{"formula": "monoclinic Bi4 Br2 O5", "sg": "P21", "xc": "r2SCAN", "distance to the next valence band [eV]": 0.00}
{"formula": "monoclinic H6 K2 O10 Se1 Te1", "sg": "C2/c", "xc": "r2SCAN", "distance to the next valence band [eV]": 0.00}
{"formula": "monoclinic Ho1 Na2 Pr1 S4", "sg": "P2/m", "xc": "r2SCAN", "distance to the next valence band [eV]": 0.00}
{"formula": "monoclinic Au1 Cu1 P2 Rb4", "sg": "C2/m", "xc": "r²SCAN+rVV10", "distance to the next valence band [eV]": 0.46}
{"formula": "orthorhombic Li3 N4 Sr2 Ta1", "sg": "Pnnm", "xc": "r2SCAN", "distance to the next valence band [eV]": 0.00}
{"formula": "hexagonal Bi1 C1 F1 O3", "sg": "P-62m", "xc": "r2SCAN", "distance to the next valence band [eV]": 0.00}
{"formula": "trigonal As1 Ba1 Bi1 O6", "sg": "P312", "xc": "r2SCAN", "distance to the next valence band [eV]": 0.00}
{"formula": "rhombohedral In3 S6 Sc1", "sg": "R3", "xc": "r2SCAN", "distance to the next valence band [eV]": 0.02}
{"formula": "triclinic C22H38O6", "sg": "P1", "xc": "r²SCAN+rVV10", "distance to the next valence band [eV]": 0.12}
{"formula": "FrLiLa2O4", "sg": "Cmcm", "xc": "r2SCAN", "distance to the next valence band [eV]": 0.00}
{"formula": "orthorhombic Cr1 K1 S3", "sg": "Immm", "xc": "r²SCAN+rVV10", "distance to the next valence band [eV]": 0.33}
{"formula": "KNaV2O6", "sg": "C2/c", "xc": "r2SCAN", "distance to the next valence band [eV]": 0.00}
{"formula": "monoclinic Cl6 Fr1 Sb1", "sg": "C2/c", "xc": "r²SCAN+rVV10", "distance to the next valence band [eV]": 0.00}
{"formula": "Cs2PdBr2F4", "sg": "I4/mmm", "xc": "r²SCAN+rVV10", "distance to the next valence band [eV]": 0.00}
{"formula": "orthorhombic Li1 Rb1 S3 Th1", "sg": "Cmcm", "xc": "r²SCAN+rVV10", "distance to the next valence band [eV]": 0.00}
{"formula": "orthorhombic Cl1 Cs2 O1 Rb1", "sg": "Cmcm", "xc": "r²SCAN+rVV10", "distance to the next valence band [eV]": 0.00}